Calculated properties

formula & symmetry & theory & result \\
\hline
InCuGeSe4 & I-4 & r²SCAN+rVV10 and r²SCAN & second-order elastic constant C16 -1.2 GPa \\
Zn5WTi6 & Cmmm & DFT-r2SCAN & density of states at the Fermi level 0.72 per eV per atom \\
SrUO8Se2 & P-1 & DFT-r2SCAN & B/G ratio 1.75; compressional wave velocity 3.36 km/s; v_t 1.92 km/s; average sound speed v_avg 2.13 km/s; Debye temperature 249 K; amorphous limit of the lattice thermal conductivity 0.62 W/(m·K) \\
Fr2PdI2Cl4 & I4/mmm & r²SCAN + spin-orbit coupling & valence-band spin splitting Δ_v 0.00 meV; spin-splitting coefficient α_VB 0.00 eV Å; spin-orbit-induced spin splitting in the conduction band 0.00 meV; spin-splitting parameter α of the conduction band 0.00 eV Å \\